When Ga2NSb in P3m1 is calculated with PBEsol, the conventional cell volume is 74.33 Å³ and the number of atoms in the cell is 4.

We ran PET-MAD-S 1.6 (machine-learned potential) on face-centered cubic Ag and found that its conventional cell volume is 69.85 Å³ and its number of atoms in the cell is 4.